Computed values

We ran WC on MnNi5Ga4 [P4/mmm, #123] (under 10 GPa) and found that its D(E) averaged from about 0.2 eV below to about 0.2 eV above E_F is 0.505 states/eV per atom, its spin polarization around the Fermi energy is -10.26 % and its largest local magnetic moment (spin contribution) is 3.485 Bohr magnetons.

We ran TM on Pd2Si [P-62m, #189] (-1% (11-20) biaxial strain) and found that its D(E) averaged from about 0.2 eV below to about 0.2 eV above E_F is 0.208 states/eV per atom.

When LiMnP3O9 [P212121, #19] is calculated with r2SCAN+U shifted to the HSE06 gap, the direct-transition absorption onset at α = 1 × 10⁴ cm⁻¹ is 6.62 eV, the computed absorption threshold measured from the band-gap energy is 0.78 eV, the direct-transition absorption onset at α = 10 × 10⁴ cm⁻¹ is 8.50 eV, the α at 589 nm (direct transitions only) is 0.00 per μm and the maximum theoretical PV efficiency for a 0.5-micrometer-thick absorber (direct absorption only) is 0.0 %.

We ran AM05 on ScAgSi [P-6m2, #187] and found that its ΔE_f is -0.52 eV atom⁻¹.